[r2SCAN with spin–orbit coupling] triclinic C28H28N2O4 in P-1, triclinic: spin-orbit-induced spin splitting in the valence band = 0.00 meV, linear spin-splitting coefficient for holes = 0.00 eV Å, magnitude of the conduction-band spin splitting = 0.00 meV, linear spin-splitting coefficient of the conduction band = 0.00 eV Å
[r2SCAN] NASICON-type KZP, at 300 K: phonon frequency at 50% of cumulative κ_lat (grain size 100 nm) = 109 1/cm
[r2SCAN] hexagonal Dy5 Ni1 Pb3 in P63/mcm, hexagonal: wavelength of the dip in reflectivity = 560 nm, reflectivity at the dip = 43 %
[HISS] tetragonal Hf1 Ir2 La1 in P4/mmm, tetragonal: density of states N(E) averaged over approximately EF ± 0.2 eV = 0.633 states/eV per atom, ⟨vF⟩ = 4.624 10⁵ m/s, Voigt–Reuss–Hill shear modulus = 71.88 GPa, Hill Young's modulus EH = 187.5 GPa, single-crystal elastic constant C11 = 268.3 GPa, single-crystal elastic constant C12 = 80.25 GPa